Calculated properties

Hf2In5 [P4/mbm] was studied in r2SCAN (remark: metallic, and in good metals electrons carry most of the heat), where its electronic thermal conductivity by Wiedemann Franz at 300 K equals 24 W/(m K), its bulk over shear modulus equals 1.61, its longitudinal sound speed equals 3.97 km/s, its transverse sound speed equals 2.32 km/s, its mean sound speed equals 2.57 km/s, its Debye temperature equals 268 K and its minimum lattice thermal conductivity equals 0.59 W/(m K).

RhIrCu2B2 [Cc] (slab: large) was studied in r2SCAN (remark: +0.72 eV and +0.36 eV on other faces), where its adsorption energy of H2O less that of NH3 by r2SCAN equals 0.44 eV.